Computed values

We ran r2SCAN on tetragonal La<sub>2</sub>AgAl<sub>3</sub>Ge<sub>4</sub> [P-4m2, #115] and found that its absorption of a small sphere in water (400 to 700 nm) is 12 μm²/μm³ and its absorption of a small sphere in water (700 to 1350 nm) is 4.0 μm²/μm³.

When N on F's site in PNF2 [Cmc21] is calculated with r2SCAN+rVV10 with HSE06 band edges, the zero phonon line (electron capture at charge 0) is 4.16 eV, the relaxation energy (electron capture at charge 0) is 4.15 eV, the mean phonon energy (electron capture at charge 0) is 39 meV, the lower bound on the Huang Rhys factor (electron capture at charge 0) is 105.3 and the classical barrier to nonradiative capture (electron capture at charge 0) is 0.00 eV.

We ran r2SCAN on Y2MnCoGe2C [Cm] and found that its mean Bader charge (Y) is 1.72 e, its mean Bader charge (Mn) is 0.46 e, its mean Bader charge (Co) is -0.11 e, its mean Bader charge (Ge) is -1.09 e and its mean Bader charge (C) is -1.62 e.

When Sc2HfPd3 [Cmmm] is calculated with r2SCAN, the interband ε2 (3 eV) is 4.7 and the interband ε2 (5 eV) is 14.

When TiNbNiAu [P4mm] is calculated with r2SCAN, the calculated band gap with spin-orbit coupling is 0.00 eV.

When cubic Ti<sub>3</sub>Zn<sub>2</sub>O (001) [P4<sub>1</sub>32, #213] (8.4 Å thick layer) is calculated with r2SCAN, the work function is 3.70 eV.

When tetragonal Na<sub>17</sub>CaMg<sub>18</sub>RhBi<sub>17</sub> [P4mm, #99] is calculated with r2SCAN+rVV10 (remark: the magnetic order is undecided), the net magnetic moment is 0.02 μB/atom.

When CaCu3Ge [Cmcm] is calculated with r2SCAN, the resistivity times mean free path along worst axis is 16.3 ×10⁻¹⁶ Ω m².

When cubic diamond (C) is calculated with r2SCAN, the rms displacement along one axis (C, 0 K) is 4.0 pm and the rms displacement along one axis (C, 300 K) is 4.2 pm.

When cubic Sc<sub>6</sub>CSb<sub>2</sub> [Fm-3m, #225] is calculated with r2SCAN, the plasma frequency is 2.40 eV, the rms Fermi velocity is 3.11 ×10⁵ m/s, the resistivity times mean free path is 28.5 ×10⁻¹⁶ Ω m² and the spin polarisation of current is -73 %.

We ran r2SCAN on tetragonal CaO<sub>2</sub> (001) [I4/mmm, #139] (top layer O, then Ca) and found that its tensile surface stress averaged over directions is 1.0 N/m.

We ran GW (G0W0 from PBEsol) on Sr4CaS5 [I4/mmm] and found that its calculated band gap is 3.93 eV.

When GaSb3(PO4)6 [R3] is calculated with r2SCAN (remark: without LO-TO splitting), the highest zone-center phonon frequency is 1315 cm-1.

We ran r2SCAN on LiCu2P2 [I4/mmm] and found that its wavelength (dip in reflectance) is 740 nm and its reflectance (dip in reflectance) is 16 %.

We ran r2SCAN+rVV10 on tetragonal Ba<sub>3</sub>GeO [I4/mcm, #140] and found that its volume is 30.4 Å³/atom.

When tetragonal LiZrPd [P4/nmm, #129] is calculated with r2SCAN, the absorption of a small sphere in water (400 to 700 nm) is 16 μm²/μm³ and the absorption of a small sphere in water (700 to 1350 nm) is 5.5 μm²/μm³.

When rhombohedral Ce<sub>2</sub>SeF<sub>4</sub> [R-3m, #166] is calculated with r2SCAN+U, the formation energy is -3.98 eV/atom.

When a random solid solution of Y<sub>1.25</sub>Gd<sub>0.75</sub>O<sub>3</sub> [Ia-3, #206] is calculated with HSE06, the calculated band gap is 5.40 eV.

We ran r2SCAN on BaC2O2N2 [R-3c] (at 600 K) and found that its lattice thermal conductivity (a) is 0.98 W/(m K), its lattice thermal conductivity (b) is 0.98 W/(m K) and its lattice thermal conductivity (c) is 0.69 W/(m K).

When monoclinic Au<sub>4</sub>SnBi<sub>5</sub> [C2/m, #12] is calculated with r2SCAN+rVV10, the nearest neighbours (Au–Bi) is 2.81 Å and the nearest neighbours (Au–Sn) is 2.86 Å.

When FeNiSe [P-3m1] is calculated with LDA, the net magnetic moment is 0.96 μB/atom.

We ran r2SCAN with HSE06 band edges on Se on Si's site in Ag2SiSe3 [P21/c] (in the growth that favours it most) (remark: further charges may be stable) and found that its formation energy with Fermi level at valence band top (charge 0) is 1.16 eV, its formation energy with Fermi level at valence band top (charge -1) is 2.15 eV and its formation energy with Fermi level at valence band top (charge -2) is 3.24 eV.

We ran r2SCAN on orthorhombic Mg<sub>3</sub>CrN<sub>4</sub> [Pmn2<sub>1</sub>, #31] (for T = 300 K) and found that its median free path (heat carriers) is 96 nm, its median speed (heat carriers) is 4.3 km/s and its median lifetime (heat carriers) is 20 ps.

We ran TM on monoclinic Ba<sub>2</sub>SO [C2/m, #12] (P2/m configuration, 25% heteroatomic pairs) (remark: doubtful: it includes the strain energy of another functional's geometry) and found that its energy relative to the Pnnm order is -33.69 meV/atom.